Computed values

Crystal; Space group; Functional; Result
SrCaPt; Pnma; r²SCAN; "unscreened plasma energy of free electrons 2.50 eV; least unscreened plasma energy over polarisations 2.42 eV; lowest plasmon 8.63 eV; plasmonic quality −ε1/ε2 at 633 nm 0.75; sunlight absorbed by an opaque piece 43 %; daylight through a 10 nm film 45 %"
Ca3Ag4In4; Immm; r²SCAN; "unscreened plasma energy of free electrons 4.47 eV; least unscreened plasma energy over polarisations 3.90 eV; lowest plasmon 10.70 eV; plasmonic quality −ε1/ε2 at 633 nm 0.39; sunlight absorbed by an opaque piece 34 %; daylight through a 10 nm film 27 %"
SbTeSe3; P21/m; r²SCAN+rVV10; "unscreened plasma energy of free electrons 2.88 eV; least unscreened plasma energy over polarisations 1.43 eV; lowest plasmon 7.45 eV; sunlight absorbed by an opaque piece 51 %; daylight through a 10 nm film 40 %; width of hyperbolic range 0.00 eV"
Th6Mn23-type Yb6Fe23; -; r²SCAN; "unscreened plasma energy of free electrons 2.71 eV; lowest plasmon 8.76 eV; plasmonic quality −ε1/ε2 at 633 nm 0.06; sunlight absorbed by an opaque piece 41 %; daylight through a 10 nm film 25 %; mean interband ε2 from 800 to 2500 nm 43"
SrAl3; P63/mmc; r²SCAN; "unscreened plasma energy of free electrons 4.97 eV; least unscreened plasma energy over polarisations 3.64 eV; lowest plasmon 12.30 eV; plasmonic quality −ε1/ε2 at 633 nm 0.18; sunlight absorbed by an opaque piece 38 %; daylight through a 10 nm film 25 %"
C18H16IS8; P-1; r²SCAN+rVV10; "unscreened plasma energy of free electrons 0.82 eV; least unscreened plasma energy over polarisations 0.05 eV; lowest plasmon 0.62 eV; width of clear window above plasmon 1.95 eV; sunlight absorbed by an opaque piece 86 %; daylight through a 10 nm film 82 %"
Rh7Pt2; P-31m; r²SCAN; "unscreened plasma energy of free electrons 8.27 eV; least unscreened plasma energy over polarisations 7.92 eV; lowest plasmon 8.62 eV; plasmonic quality −ε1/ε2 at 633 nm 1.1; sunlight absorbed by an opaque piece 16 %; daylight through a 10 nm film 11 %"
La2Zn3GaGe4; P-4m2; r²SCAN; "unscreened plasma energy of free electrons 5.06 eV; least unscreened plasma energy over polarisations 1.85 eV; lowest plasmon 14.01 eV; plasmonic quality −ε1/ε2 at 633 nm 0.01; sunlight absorbed by an opaque piece 36 %; daylight through a 10 nm film 15 %"